{"compound": "FeB-type YCu", "space_group": "Pnma", "system": "(001) surface, ending in YCu over YCu", "method": "DFT-r2SCAN", "surface energy [J/m2]": 1.25}
{"compound": "TeF₄", "space_group": "P2₁2₁2₁", "system": "(103) face, top layer a half layer of F, then F (out of TeF₃), a half layer of Te₂F₂, TeF₂ (out of TeF₃), 2 F, 2 F, a half layer of F and 2 F", "method": "r2SCAN+rVV10", "surface energy [J/m2]": 0.26}